{"compound": "PaOF3", "space_group": "P4_122, No. 91", "method": "DFT-r2SCAN", "volume [Å³ per atom]": 14.9}
{"compound": "Cs2NbOBr5", "space_group": "I4mm, No. 107", "method": "r2SCANh", "theoretical least direct gap [eV]": 2.43, "density [g/cm³]": 4.09, "energy above competing phases [meV/atom]": -11}
{"compound": "CaNiO3", "space_group": "R-3", "method": "DFT-r2SCAN", "density [g/cm³]": 4.37, "cohesive energy [eV/atom]": 4.87}
{"compound": "Rb2KYF6", "space_group": "R-3, No. 148", "method": "DFT-r2SCAN", "theoretical band gap [eV]": 7.25}